Calculated properties

ScCoAl5 in P4/mmm was studied in MACE-MPA-0 (machine-learned potential) (remark: without LO-TO splitting), where its ω_max(Γ) equals 356 1/cm.
Cu2Cd3Br8 in C2/m was studied in r2SCAN+rVV10 shifted to the HSE06 gap, where its refractive index at 589 nm normal to the bc plane equals 2.04, its real part of the refractive index for E ∥ b at 589 nm equals 2.10 and its nc(589 nm) equals 2.10.
Hf2TiNbN in P4/mmm was studied in DFT (r2SCAN), where its 400–700 nm absorption cross section per volume of a sphere in water in the small-particle limit equals 15 μm²/μm³ and its 700–1350 nm absorption cross section per volume of a sphere in water in the small-particle limit equals 5.0 μm²/μm³.
TaNbBeB in Amm2 was studied in DFT (r2SCAN), where its Ta 5d partial density of states at the Fermi level per eV per Ta atom equals 0.57, its Nb 4d partial density of states at the Fermi level per eV per Nb atom equals 0.68 and its B 2p partial density of states at the Fermi level per eV per B atom equals 0.063.
Within DFT (r2SCAN), YTlS2 in R-3m is found to have a static k value of 23.1.
Co2Ni5Cu in Immm was studied in DFT (r2SCAN), where its interband part of Im ε(ω) at a photon energy of 3 eV equals 13 and its interband part of Im ε(ω) at a photon energy of 5 eV equals 4.1.
BaCa2O3 in P-3m1 (300 K) was studied in DFT (r2SCAN), where its frequency below which phonons contribute 50% of κL in 100 nm grains equals 103 1/cm and its frequency below which phonons contribute 90% of κL in 100 nm grains equals 294 1/cm.
Ba2PdCuAl6 in R-3m was studied in DFT (r2SCAN), where its Ba 5d partial density of states at the Fermi level per eV per Ba atom equals 0.32, its Pd 4d partial density of states at the Fermi level per eV per Pd atom equals 0.090, its Cu 3d partial density of states at the Fermi level per eV per Cu atom equals 0.094 and its Al 3p partial density of states at the Fermi level per eV per Al atom equals 0.21.
Within DFT-PBEsol, In4AlAsSb4 in R3m is found to have a lowest Γ-point phonon frequency excluding acoustic modes (imaginary reported as negative) of 26.26 1/cm.
Cu5Au6Sb in P2/m was studied in DFT (r2SCAN), where its perceptual lightness L* equals 85, its CIELAB a* (+ red, − green) equals 1, its CIELAB b* equals 9 and its colour coordinate C* (CIELAB) equals 9.
Ti2NbC in R-3m was studied in DFT (r2SCAN), where its nearest-neighbour bond length d(Ti–C) equals 2.11 Å and its first-neighbor distance r(Nb–Nb) equals 3.01 Å.
Within MS0, ZrS in P6_3/mmc is found to have an electronic DOS in a window of about ±0.2 eV centered on the Fermi energy of 0.354 states/eV per atom, an average Fermi velocity of 4.162 10⁵ m/s and a relative energy vs. the P4/nmm polymorph of -96.13 meV/atom.